Simulation summary

Task: estimate the DFT (r2SCAN) result for NiZrS2 [P3m1].
Answer: cell volume (4 atoms) 67.96 Å³

Q: What does DFT (r2SCAN) give for NdNiGe3 [Cmmm]?
A: The cell volume is 373.6 Å³ and the number of atoms in the cell is 20.